Simulation summary

r2SCAN gives Al1 K1 O6 Si2 in P21, No. 4 a volume of the conventional unit cell (20 atoms) of 299.2 Å³ and a volume per atom of 14.96 Å³.

r2SCAN predicts that Cd13 Cs1 in Fm-3c, No. 226 has a volume of the conventional unit cell (Z = 8) of 2709 Å³.